MgZnSe2 in P4/mmm, no. 123; GGA-PBE; volume of the unit cell: 80.64 Å³; number of formula units Z: 1
Cu3FeCl6 in R-3; r2SCAN+rVV10; volume of the unit cell (hexagonal axes, 30 atoms): 566.4 Å³